compound  space group  case  method  remark  result
GeMgTe₂  R3̄m, #166  Ge-site As  HSE06  -  (+1/-1) thermodynamic transition level above the valence band edge 0.34 eV; (+1/-1) thermodynamic transition level below the conduction band edge 0.29 eV
C₂TaTi₂  C2/c, #15  -  r2SCAN+SOC  -  ΔEf -0.9 eV per atom
CaGa₆Zn  P4/mmm, #123  -  r2SCAN  -  ρλ figure of merit along the worst transport axis 32.7 ×10⁻¹⁶ Ω m²
Cu₂MgSi₂Y  P3̄m1, #164  -  HSE06  doubtful: it includes the strain energy of another functional's geometry  ΔEf -0.5 eV per atom
As₃Be₃Y  R3̄, #148  -  HSE06  -  calculated band-gap energy 0.7 eV
Cl₈InLi₅  F4̄3m, #216  -  HSE06  -  calculated band-gap energy 3.9 eV
Mo₂RhTa₃(110) slab  P4/mmm, #123  9.1 Å thick film  PBEsol  -  E_vac − EF 4.8 eV
OZr₃  R32, #155  -  r2SCAN  -  C11 218 GPa; C12 112 GPa; C13 90.5 GPa; C33 242 GPa; C44 81.1 GPa; C14 -10.1 GPa
ordered Sc₂Ge₀.₇₅Si₀.₂₅Te  R3̄m, #166  -  r2SCAN  -  bulk modulus 72 GPa
orthorhombic Al₆Mn  -  [001], [100] shear strain component = +3.6%  r2SCAN  -  mean nearest-neighbour (NN) spacing 2.470 Å; shortest Mn–neighbor distance in the first coordination shell 2.413 Å; maximum distance from Mn to its first-shell neighbors 2.612 Å
CaK₂MgP₂  P4̄m2, #115  -  PET-MAD-S 1.6 (machine-learned potential)  -  lowest Γ-point phonon frequency excluding acoustic modes (imaginary reported as negative) 84.72 cm-1
PbZr3O4F6  Fm-3m  -  r2SCAN + SOC  -  r2SCAN Eg w/ SOC 3.06 eV
F₉GaLi₂Rb₃  P3̄m1, #164  -  r2SCAN  -  Js 0.057 T; Fermi-level spin polarization -100 %
Au₃Pd₂Sn₈  P2/m, #10  -  r2SCAN  -  ΔEf -0.2 eV per atom
InPO₄·H₂O  P1̄, #2  electron carriers  r2SCAN + SOC  -  Seebeck coefficient S at room temperature and doping concentration 1e+18 cm⁻³ -395 μV K⁻¹; Seebeck coefficient S at room temperature and doping concentration 1e+19 cm⁻³ -205 μV K⁻¹; Seebeck coefficient S at room temperature and doping concentration 1e+20 cm⁻³ -64 μV K⁻¹
Ru₃Zn  Pmmm, #47  -  SevenNet-0 (machine-learned potential)  -  ΔEf 0.1 eV per atom